Simulation summary

compound, space group, method, unit-cell volume [Å³], number of atoms in the cell, volume per atom [Å³]
YSc2S3, P-3m1, DFT-LDA, 106.4, 6, 17.73
antiperovskite La₃InO, -, r2SCAN+rVV10, 129.8, 5, 25.97